- monoclinic Cu₂CdSnTe₂Se₂ in C2, No. 5: r²SCAN+rVV10 density 5.95 g/cm³, energy above competing phases 24 meV/atom, cohesive energy 3.25 eV/atom